Calculated properties

Crystal & Space group & Method & Remark & Result \\
\hline
PbGeSi6 & Cm & SG4 & - & unit cell volume (16 atoms) 353.5 Å³ \\
HgCu$_{3}$Au$_{4}$ & I4/mmm & r2SCAN & - & unit cell volume 252.1 Å³; number of formula units Z 2 \\
Sn3SiGe3C & R3m & PBE & - & conventional cell volume (hexagonal axes, Z = 3) 574.0 Å³ \\
FeCo4Ni8 & C2/m & r2SCAN & - & unit-cell volume (26 atoms) 277.7 Å³ \\
IrSn & R-3m & r2SCAN & - & unit cell volume (hexagonal axes) 107.4 Å³; number of formula units Z 3; volume per atom 17.91 Å³ \\
Ni$_{3}$RuLa$_{4}$ & Pmm2 & HSE06 & doubtful: it relaxed to a cell whose proportions differ from the given one's by over 8% & conventional cell volume 182.6 Å³; number of formula units Z 1 \\
Hg$_{3}$CdS$_{4}$ & Pmm2 & PET-OMAD-S (machine-learned potential) & - & cell volume 201.4 Å³; number of formula units Z 1 \\
NbScCa$_{2}$O$_{6}$ & Fm$\bar{3}$m & PBEsol & - & unit-cell volume (40 atoms) 507.7 Å³; volume per atom 12.69 Å³ \\